Computed values

Bi2CuInSe5 (space group Cmc21) by HSE06 hybrid DFT → computed bandgap energy 0.9 eV